DFT results

compound  space group  case  functional  result
Cs2NaInI4  P2/m  +3% biaxial strain in the (001) plane  LDA  volume 43.8 Å³ per atom
Hf5Mn4Cu  P4/mmm  +2.4% uniaxial strain along [110], other dimensions held  SOGGA  density of states within about 0.2 eV of the Fermi level 1.071 states/eV per atom; spin polarisation near the Fermi level -40.71 %; largest spin moment on one atom 0.980 μB